DFT results

When RbClO3 (space group R3m) is calculated with r2SCAN, the vibrational Helmholtz free energy at 50 K is 65 meV atom⁻¹, the vibrational Helmholtz free energy at 100 K is 61 meV atom⁻¹, the vibrational Helmholtz free energy at 200 K is 43 meV atom⁻¹, the vibrational Helmholtz free energy at 298 K is 17 meV atom⁻¹, the vibrational Helmholtz free energy at 600 K is -99 meV atom⁻¹ and the vibrational Helmholtz free energy at 1000 K is -307 meV atom⁻¹.
We ran r2SCAN on RhPt3Bi4 (space group P2/m) and found that its shear modulus G is 34.4 GPa, its E-modulus is 94.3 GPa, its Poisson's ratio (μ) is 0.37, its mass density is 14 g cm⁻³, its bulk modulus −V(∂P/∂V) is 119 GPa and its universal anisotropy index (5G_V/GR + KV/KR − 6) is 0.40.
We ran r2SCAN on Ca4P6N12S (space group I-43m) and found that its slope of Eg versus pressure is 31.3 meV/GPa, its calculated derivative of the band gap with respect to ln V is -4.64 eV, its calculated hydrostatic deformation potential of the lowest direct gap (dE/d ln V) is -5.50 eV and its bulk modulus −V(∂P/∂V) is 148 GPa.
When ZrHfCSe (space group P-6m2) (at the lattice parameters of HfZrCS) is calculated with r2SCAN, the ab-plane electron-phonon resistivity at 300 K is 11.71 micro-ohm cm, the 300 K lattice-scattering resistivity along c is 23.79 micro-ohm cm, the electron-phonon coupling strength λ is 0.124 and the conduction-electron mean free path at 300 K is 26.00 nm.
We ran r2SCAN+rVV10 on PtMnS4 (space group C2/m) and found that its total magnetic moment per atom is 0.00 μ_B/atom.
We ran r2SCAN on Rh7Zr4Ge6 (space group Im-3m) and found that its real relative permittivity (n² − k²) at 633 nm is 9.7 and its absorptive part ε2 of the complex permittivity for 633 nm light is 22.
We ran r2SCAN on SrCaRu2O8 (space group P-3m1) and found that its Weiss temperature is -41 K.
We ran MS-PBEl on a slab model of the (010) surface of Ag6La5Sr (around 8 Å thick, {110} surface in the parent cubic setting, substitutional Cu on the outermost Ag sites) and found that its electronic DOS in a window of about ±0.2 eV centered on the Fermi energy is 0.968 states/eV per atom.
We ran r2SCAN+rVV10 on C12H16Br2CuN4O4 (space group P2_1/c) and found that its average QTAIM charge of N is -1.33 e, its average QTAIM charge of H is 0.32 e, its average QTAIM charge of Cu is 1.23 e, its average QTAIM charge of C is 0.43 e, its average QTAIM charge of O is -1.21 e and its average QTAIM charge of Br is -0.73 e.
When Cu2CaSiTe4 (space group I-42m) is calculated with HSE06, the ΔHf is -0.54 eV per atom.
We ran r2SCAN on CdYb2Ge2 (space group P4/mbm) and found that its Fermi-level density of states is 0.83 per eV per atom.
We ran HSE06 on GaNi2V (space group P6_3/mmc) and found that its electronic DOS in a window of about ±0.4 eV centered on the Fermi energy is 0.470 states/eV per atom.
When Ti on Al's site in Sr2Al2O5 (space group Ima2) (site 4a at 0 0 0.5) is calculated with r2SCAN with HSE06 band edges (remark: further charges may be stable), the ZPL position for hole capture by a center of charge 0 is 3.41 eV, the reorganization energy for hole capture by the q = 0 defect is 1.15 eV, the avg. phonon energy (h⁺ capture at q = 0) is 75 meV, the lower limit of the Huang-Rhys parameter for hole capture at q = 0 is 15.3, the classical hole capture barrier from the configuration coordinate diagram (initial charge 0) is 1.12 eV and the Eem (radiative h⁺ capture, initial charge 0) is 2.27 eV.
When the Cd3Tm (001) surface (space group Cmcm) (outermost layer Cd3Tm, subsurface Cd3Tm) is calculated with r2SCAN, the vacuum work function is 3.90 eV.
We ran r2SCAN+U+rVV10 on CuTlCsCl6 (space group C2) and found that its Cs 5p orbital occupancy per atom is 6.0, its occupied Cs 5p band centre relative to the VBM is -6.21 eV, its Tl 6s orbital occupancy per atom is 1.0, its occupied Tl 6s band centre relative to the VBM is -5.95 eV, its Tl 6p orbital occupancy per atom is 1.3 and its Cu 3d orbital occupancy per atom is 9.3.
We ran r2SCAN on a random alloy of Cr0.75Fe2.25C (space group Pnma) and found that its mean atomic volume is 9.8 A^3/atom.
We ran rVV10 on SnZrHfS6 (space group P312) and found that its lowest zone-center optical phonon frequency (negative if imaginary) is 36.58 cm^-1.
When Mg3Ti4Al (space group P4/mmm) is calculated with r2SCAN, the electronic DOS in a window of about ±0.2 eV centered on the Fermi energy is 0.718 states/eV per atom.
When Zr2ZnAl (space group P4/mmm) is calculated with r2SCAN, the mean Zr Bader volume is 17.3 Å³, the mean Zn Bader volume is 19.9 Å³ and the mean Al Bader volume is 20.7 Å³.
We ran r2SCAN+SOC on tetradymite-type Sb2Te2Se (remark: The undoped crystal's own electrons and holes change the coefficient by 10 μV/K or more up to 10¹⁸ per cm³ at 300 K, up to 10¹⁹ at 600 K and up to 10²⁰ at 900 K, and the second set's often at heavier doping and lower temperature too. Those values hang on the gap, and on giving electrons and holes the same relaxation time. r2SCAN usually makes a gap too narrow. HSE06 gives these bands a gap of 0.03 eV) and found that its σ/τ at zero doping and T = 300 K is 0.081 ×10¹⁸ per Ω m s, its σ/τ at zero doping and T = 600 K is 0.61 ×10¹⁸ per Ω m s and its σ/τ at zero doping and T = 900 K is 2.1 ×10¹⁸ per Ω m s.
When GaAu4Cu (space group Cmmm) is calculated with r2SCAN, the mean atomic volume is 16.1 A^3/atom.
When PdPt4Sb (space group P-1) is calculated with r2SCAN, the EFG tensor eigenvalue Vzz for Pd is 4.43 ×10²¹ V/m², the electric field gradient asymmetry η at the palladium nucleus is 0.66, the Pd NQCC (absolute value) is 70.6 MHz, the highest-frequency Pd NQR line is 19.8 MHz, the EFG tensor eigenvalue Vzz for Sb is -10.8 ×10²¹ V/m² and the electric field gradient asymmetry η at the antimony nucleus is 0.48.
We ran PBEsol on InZn2CuSe4 (space group I-42m) (temperature: 300) and found that its κL along the c axis at 300 K from the phonon BTE with PBEsol is 9.17 W/mK.
When hydrogen at an interstitial site in InY3O6 (space group R-3) is calculated with HSE06, the (+/-) defect level above the top of the valence band is 3.71 eV and the (+/-) defect level below the bottom of the conduction band is 1.49 eV.